DFT results

Q: What does r2SCAN meta-GGA give for InGaSSe (Pmn21) (remark: doubtful: it relaxed to a cell whose proportions differ from the given one's by over 8%)?
A: The unit cell volume is 198.8 Å³ and the number of formula units Z is 2.

Task: estimate the r2SCAN meta-GGA result for Y4Hf3SnO14 (R-3m).
Answer: unit cell volume (hexagonal axes, 66 atoms) 851.2 Å³ and volume per atom 12.90 Å³